First-principles data

r²SCAN run on EuRuSi₂ (space group No. 11), partner: Al(001), face: (0 0 1) finished: r2SCAN work of adhesion to Al(001) = 2.26 J m⁻², ratio of work of adhesion to work of cohesion for the interface with Al(001) (DFT-r2SCAN) = 1.053, r²SCAN-calculated excess energy per unit area of the interface with Al(001) = 0.22 J m⁻²